Calculated properties

Task: estimate the DFT-HSE06 result for K2NaNpCl6 (space group P21/c).
Answer: computed band gap 3.82 eV

Task: estimate the DD-r2SCANH with spin-orbit coupling result for Hf2 O6 Sn1 (space group P42/mnm).
Answer: computed band gap 5.74 eV

Q: What does DFT-r2SCAN give for Ga6 La2 Ni1 (space group Fm-3m)?
A: The computed band gap is 0.00 eV.

Q: What does sX-LDA give for Ge4 Si3 (space group C2/m) (at 4 GPa)?
A: The computed band gap is 0.68 eV.